{"compound": "Ga4AlSb4As", "space_group": "Imm2", "method": "DFT (PBEsol)", "cell volume V [Å³]": 550.6, "number of formula units Z": 2}
{"compound": "WN", "space_group": "P63mc", "method": "DFT (PBEsol)", "unit cell volume (4 atoms) [Å³]": 46.37, "volume per atom [Å³]": 11.59}
{"compound": "Mo13 Nb3", "space_group": "Amm2", "method": "PET-MAD-S 1.6 (machine-learned potential)", "unit-cell volume [Å³]": 515.0, "number of atoms in the cell": 32, "volume per atom [Å³]": 16.09}
{"compound": "Al2 O9 Sc4", "space_group": "P2_1/c", "method": "r2SCAN meta-GGA", "cell volume V [Å³]": 690.6, "number of atoms in the cell": 60, "volume per atom [Å³]": 11.51}